DFT results

1. L12 Fe3Pt (space group Pm-3m): r²SCAN+DMFT at 600 K with a fixed double counting magnetic-ion character at the poorer band edge in DMFT, set to 0 if gapless or if a wide band determines the gap 0.00 %, mean long-time local moment on iron in dynamical mean-field theory 1.90 Bohr magnetons
2. tetragonal FeRhGa2 (space group I4/mmm), double counting: fixed, bands: r2scan, kelvin: 600: r²SCAN+DMFT at 600 K with a fixed double counting magnetic-ion character at the poorer band edge in DMFT, set to 0 if gapless or if a wide band determines the gap 0.00 %
3. trigonal Ca2Mg7Tc(CN2)10 (space group P-3m1), double counting: fixed, bands: r2scan, kelvin: 600: r²SCAN+DMFT at 600 K with a fixed double counting magnetic-ion character at the poorer band edge in DMFT, set to 0 if gapless or if a wide band determines the gap 0.00 %
4. cubic Nb4Fe5Sb4 (space group P-43m), j: 0.3, double counting: fixed, bands: r2scan, kelvin: 600: r²SCAN+DMFT at 600 K with J = 0.3 eV and a fixed double counting magnetic-ion character at the poorer band edge in DMFT, set to 0 if gapless or if a wide band determines the gap 0.00 %
5. orthorhombic ZrMnFe (space group Amm2): PBEsol+DMFT at 600 K with a fixed double counting magnetic-ion character at the poorer band edge in DMFT, set to 0 if gapless or if a wide band determines the gap 0.00 %, mean long-time local moment on manganese in dynamical mean-field theory 1.73 Bohr magnetons
6. HfTi2Nb5Se12 (space group P321), j: 0.1, double counting: fixed, bands: r2scan, kelvin: 600: r²SCAN+DMFT at 600 K with J = 0.1 eV and a fixed double counting magnetic-ion character at the poorer band edge in DMFT, set to 0 if gapless or if a wide band determines the gap 0.00 %
7. CoPd2Te2 (space group Ibam), double counting: fixed, bands: pbesol, kelvin: 600: PBEsol+DMFT at 600 K with a fixed double counting magnetic-ion character at the poorer band edge in DMFT, set to 0 if gapless or if a wide band determines the gap 0.00 %
8. cubic VFeCoGa (space group F-43m): r²SCAN+DMFT at 600 K with a fixed double counting magnetic-ion character at the poorer band edge in DMFT, set to 0 if gapless or if a wide band determines the gap 0.00 %
9. alpha-MnMoO4 (space group C2/m), double counting: following, bands: r2scan, kelvin: 600: r²SCAN+DMFT at 600 K magnetic-ion character at the poorer band edge in DMFT, set to 0 if gapless or if a wide band determines the gap 3 %
10. tetragonal FeCoAl2 (space group P4/mmm), double counting: fixed, kelvin: 600: r²SCAN+DMFT at 600 K with a fixed double counting magnetic-ion character at the poorer band edge in DMFT, set to 0 if gapless or if a wide band determines the gap 0.00 %
11. tetragonal CaY3Co4C4 (space group P-42m), double counting: fixed, bands: r2scan, kelvin: 600: r²SCAN+DMFT at 600 K with a fixed double counting magnetic-ion character at the poorer band edge in DMFT, set to 0 if gapless or if a wide band determines the gap 0.00 %
12. TiMn2 (space group Cmcm), double counting: fixed, bands: pbesol, kelvin: 600: PBEsol+DMFT at 600 K with a fixed double counting magnetic-ion character at the poorer band edge in DMFT, set to 0 if gapless or if a wide band determines the gap 0.00 %
13. tetragonal MnFe4SiB2 (space group I4/mcm), j: 0.6, double counting: fixed, bands: r2scan, kelvin: 600: r²SCAN+DMFT at 600 K with J = 0.6 eV and a fixed double counting magnetic-ion character at the poorer band edge in DMFT, set to 0 if gapless or if a wide band determines the gap 0.00 %
14. monoclinic FeInTh2AsO5 (space group P2_1/m), j: 0.7, double counting: following, bands: r2scan, kelvin: 600: r²SCAN+DMFT at 600 K with J = 0.7 eV magnetic-ion character at the poorer band edge in DMFT, set to 0 if gapless or if a wide band determines the gap 0.00 %
15. Pr3Lu3CrSbTe (space group P-62m): r²SCAN+DMFT at 600 K with a fixed double counting (remark: 4f levels left out) magnetic-ion character at the poorer band edge in DMFT, set to 0 if gapless or if a wide band determines the gap 0.00 %
16. rhombohedral TiTaFe6 (space group R-3m), double counting: fixed, bands: r2scan, kelvin: 600: r²SCAN+DMFT at 600 K with a fixed double counting magnetic-ion character at the poorer band edge in DMFT, set to 0 if gapless or if a wide band determines the gap 0.00 %
17. monoclinic FeNi2Ge2 (space group Cm), double counting: fixed, bands: r2scan, kelvin: 600: r²SCAN+DMFT at 600 K with a fixed double counting magnetic-ion character at the poorer band edge in DMFT, set to 0 if gapless or if a wide band determines the gap 0.00 %
18. tetragonal CrCo7Ga16 (space group P4/mmm), double counting: fixed, bands: pbesol, kelvin: 600: PBEsol+DMFT at 600 K with a fixed double counting magnetic-ion character at the poorer band edge in DMFT, set to 0 if gapless or if a wide band determines the gap 0.00 %
19. Ba3Nb5O15 (space group P4/mbm): r²SCAN+DMFT at 600 K magnetic-ion character at the poorer band edge in DMFT, set to 0 if gapless or if a wide band determines the gap 0.00 %
20. cubic Mn2NbAl (space group Fm-3m), double counting: fixed, bands: r2scan, kelvin: 600: r²SCAN+DMFT at 600 K with a fixed double counting magnetic-ion character at the poorer band edge in DMFT, set to 0 if gapless or if a wide band determines the gap 0.00 %
21. tetragonal MnTi3N3 (space group P4/nmm), double counting: fixed, bands: pbesol, kelvin: 600: PBEsol+DMFT at 600 K with a fixed double counting magnetic-ion character at the poorer band edge in DMFT, set to 0 if gapless or if a wide band determines the gap 0.00 %
22. CoPd5Si2 (space group P-4): r²SCAN+DMFT at 600 K with a fixed double counting magnetic-ion character at the poorer band edge in DMFT, set to 0 if gapless or if a wide band determines the gap 0.00 %
23. hexagonal La2Mn3Cu9Sb7 (space group P-6): PBEsol+DMFT at 600 K with a fixed double counting magnetic-ion character at the poorer band edge in DMFT, set to 0 if gapless or if a wide band determines the gap 0.00 %, mean long-time local moment on manganese in dynamical mean-field theory 3.81 Bohr magnetons
24. orthorhombic Rh5Sn3 (space group Pbam): r²SCAN+DMFT at 600 K with a fixed double counting magnetic-ion character at the poorer band edge in DMFT, set to 0 if gapless or if a wide band determines the gap 0.00 %